Simulation summary

r²SCAN gives B2 ScPt in Pm-3m a cell volume V of 35.44 Å³ and a number of formula units Z of 1.
r²SCAN gives tetragonal FeMnP2Y in I-4m2, #119 a cell volume V (10 atoms) of 148.7 Å³.